Computed values

When orthorhombic ordered Mg0.5Cd0.5Te (No. 31) is calculated with r²SCAN+rVV10 and r²SCAN (remark: signs depend on the cell's orientation), the piezoelectric charge coefficient d15 is -9.2 pC/N, the piezoelectric charge coefficient d24 is -9.6 pC/N, the piezoelectric charge coefficient d31 is -2.9 pC/N, the piezoelectric charge coefficient d32 is -2.5 pC/N and the piezoelectric charge coefficient d33 is 4.8 pC/N.